{"compound": "LiBiS2", "space_group": "I4_1/amd", "method": "hybrid DFT (HSE06)", "cell volume V (Z = 4) [Å³]": 343.4}
{"compound": "WIrNiSi3", "space_group": "Pmm2", "method": "hybrid DFT (HSE06)", "cell volume V [Å³]": 90.19, "number of formula units Z": 1}
{"compound": "ScNb2Al4", "space_group": "I4/mmm", "method": "DFT (r2SCAN)", "cell volume V [Å³]": 249.3, "number of atoms in the cell": 14, "volume per atom [Å³]": 17.81}
{"compound": "Ba3MgS3Br2", "space_group": "P6_3/mcm", "method": "DFT (r2SCAN)", "cell volume V (18 atoms) [Å³]": 500.9}
{"compound": "LiBiSe2", "space_group": "P4mm", "method": "PET-MAD-S 1.6 (machine-learned potential)", "cell volume V (4 atoms) [Å³]": 101.7, "volume per atom [Å³]": 25.42}
{"compound": "LiB3", "space_group": "P4/mbm", "method": "DFT-PBE", "cell volume V (16 atoms) [Å³]": 148.6, "volume per atom [Å³]": 9.290}
{"compound": "AgInNI", "space_group": "C2", "method": "DFT-PBE", "cell volume V (Z = 4) [Å³]": 401.8}
{"compound": "Ti2O3", "space_group": "C2/c", "method": "r2SCAN+U", "cell volume V (20 atoms) [Å³]": 216.8}
{"compound": "zincblende titanium(IV) carbide", "method": "DFT-PBEsol", "cell volume V [Å³]": 102.9, "number of formula units Z": 4}
{"compound": "HfTiGe2Si2", "space_group": "F222", "method": "PET-OMAD-S (machine-learned potential)", "cell volume V [Å³]": 376.0, "number of atoms in the cell": 24, "volume per atom [Å³]": 15.67}
{"compound": "zincblende SnGe", "method": "DFT (LDA)", "cell volume V [Å³]": 222.4, "number of formula units Z": 4, "volume per atom [Å³]": 27.80}
{"compound": "Au2MnZrSe4", "space_group": "Fmm2", "method": "DFT-PBEsol", "cell volume V [Å³]": 809.2, "number of atoms in the cell": 32, "volume per atom [Å³]": 25.29}
{"compound": "BaCa3Se4", "space_group": "Cmmm", "method": "hybrid DFT (HSE06)", "cell volume V [Å³]": 461.0, "number of formula units Z": 2}
{"compound": "Fr4BeBi2", "space_group": "R-3m", "method": "r2SCAN+rVV10", "cell volume V (hexagonal axes) [Å³]": 1122, "number of atoms in the cell": 21}
{"compound": "K2NbBiO6", "space_group": "R3", "method": "DFT-PBEsol", "cell volume V (hexagonal axes, 30 atoms) [Å³]": 485.0, "volume per atom [Å³]": 16.17}
{"compound": "HfSn2S5Se", "space_group": "P3m1", "method": "r2SCAN+D3(BJ)+SOC", "cell volume V (Z = 1) [Å³]": 209.9}